Calculated properties

Formula	Symmetry	Functional	Result
ordered BaMg₀.₅Zn₂.₅	#1	r²SCAN	maximum ρλ over the transport axes 34.6 ×10⁻¹⁶ Ω m²
Sr₂Ir₃Sn₅	#72	r²SCAN	Fermi-level density of states g(E_F) in the presence of SOC 0.43 per eV per atom